Calculated properties

r2SCAN run on Mg2Cu3Si (P63/mmc, no. 194), dilute Ga solute (remark: it replaces Si; with a chemical potential of -0.85 eV for the replaced atom) finished: heat of solution with respect to the pure elemental solute = -0.85 eV
r2SCAN+rVV10 run on Bi-I, dilute Mg solute (remark: it replaces Bi) finished: heat of solution with respect to the pure elemental solute = 0.40 eV, dissolution enthalpy under solute-saturated conditions = 0.91 eV, ΔV on adding the solute = -12.9 Å³ per solute atom
r2SCAN run on MoB (I41/amd), dilute Hf solute on Mo's site (remark: with a chemical potential of -0.75 eV for the replaced atom) finished: heat of solution with respect to the pure elemental solute = -1.51 eV
r2SCAN run on D019 Fe3Sn (P63/mmc), dilute Si solute (remark: it replaces Sn; with a chemical potential of 0.0 eV for the replaced atom) finished: heat of solution with respect to the pure elemental solute = -0.40 eV
r2SCAN run on Heusler Rh2CuSn (Fm-3m, no. 225), dilute Ru solute (remark: it replaces Rh; with a chemical potential of -0.49 eV for the replaced atom) finished: heat of solution with respect to the pure elemental solute = 0.57 eV
r2SCAN run on TbAgPb (P63mc, no. 186), dilute Mg solute (remark: it replaces Tb; with a chemical potential of -1.61 eV for the replaced atom) finished: heat of solution with respect to the pure elemental solute = 0.01 eV
r2SCAN run on La3V2N6 (I4/mmm), dilute C solute on N's site (remark: with a chemical potential of -1.93 eV for the replaced atom) finished: heat of solution with respect to the pure elemental solute = 0.44 eV
r2SCAN run on delta-TaN (Fm-3m), dilute Rh solute (remark: it replaces Ta; with a chemical potential of -0.6 eV for the replaced atom) finished: heat of solution with respect to the pure elemental solute = 1.95 eV
r2SCAN run on W2N (P63/mmc, no. 194), dilute Cu solute (remark: it replaces W; with a chemical potential of 0.0 eV for the replaced atom) finished: heat of solution with respect to the pure elemental solute = 0.87 eV
r2SCAN run on Hf2Si (I4/mcm, no. 140), dilute As solute (remark: it replaces Si; with a chemical potential of -2.37 eV for the replaced atom) finished: heat of solution with respect to the pure elemental solute = -2.83 eV
r2SCAN run on CoRu7 (P-6m2, no. 187), dilute P solute (remark: it replaces Ru; with a chemical potential of 0.0 eV for the replaced atom) finished: heat of solution with respect to the pure elemental solute = -0.04 eV
r2SCAN run on SrSn3 (R-3m, no. 166), dilute Pd solute (remark: it replaces Sn; with a chemical potential of 0.0 eV for the replaced atom) finished: heat of solution with respect to the pure elemental solute = -0.44 eV
r2SCAN run on TaW7 (Im-3m, no. 229), dilute La solute (remark: it replaces Ta; with a chemical potential of -0.45 eV for the replaced atom) finished: heat of solution with respect to the pure elemental solute = 4.54 eV
r2SCAN run on hexagonal TaSi2, dilute Sb solute (remark: it replaces Si; with a chemical potential of -0.22 eV for the replaced atom) finished: heat of solution with respect to the pure elemental solute = 1.71 eV
r2SCAN run on Fe2P-type Pd2Si, dilute As solute (remark: it replaces Si; with a chemical potential of -1.28 eV for the replaced atom) finished: heat of solution with respect to the pure elemental solute = -0.63 eV
r2SCAN run on BaAu3Ge (P4/nmm, no. 129), dilute As solute (remark: it replaces Au; with a chemical potential of -0.32 eV for the replaced atom) finished: heat of solution with respect to the pure elemental solute = -0.48 eV
r2SCAN+rVV10 run on 1T-VS2, dilute Sn solute (remark: it replaces V; with a chemical potential of -3.08 eV for the replaced atom) finished: heat of solution with respect to the pure elemental solute = -0.36 eV
r2SCAN run on Heusler Co2MnSi (Fm-3m, no. 225), dilute Te solute (remark: it replaces Si; with a chemical potential of -1.51 eV for the replaced atom) finished: heat of solution with respect to the pure elemental solute = 1.03 eV
r2SCAN run on Ta5N6 (P63/mcm), dilute Sb solute (remark: it replaces Ta; with a chemical potential of -1.7 eV for the replaced atom) finished: heat of solution with respect to the pure elemental solute = 4.34 eV
r2SCAN run on Ti6C2O (P42/mnm, no. 136), dilute Al solute (remark: it replaces Ti; with a chemical potential of -0.11 eV for the replaced atom) finished: heat of solution with respect to the pure elemental solute = 1.41 eV
r2SCAN run on antiperovskite Sc3SnC, dilute O-for-C substitution (remark: with a chemical potential of -2.45 eV for the replaced atom) finished: heat of solution with respect to the pure elemental solute = -6.19 eV
r2SCAN run on FeCo3 (Fm-3m, no. 225), dilute Sn solute (remark: it replaces Co; with a chemical potential of 0.0 eV for the replaced atom) finished: heat of solution with respect to the pure elemental solute = 0.68 eV
r2SCAN run on C49 ZrSi2, dilute W solute (remark: it replaces Zr; with a chemical potential of -1.97 eV for the replaced atom) finished: heat of solution with respect to the pure elemental solute = 0.95 eV
r2SCAN run on eta-Mo3Fe3N (Fd-3m, no. 227), dilute Si solute (remark: it replaces Fe; with a chemical potential of 0.0 eV for the replaced atom) finished: heat of solution with respect to the pure elemental solute = -1.88 eV